Computed values

Compound	Space group	Theory	Volume of the conventional unit cell [Å³]	Number of formula units Z	Volume per atom [Å³]
WVC₂	P4̄m2	SCAN	48.07	1	12.02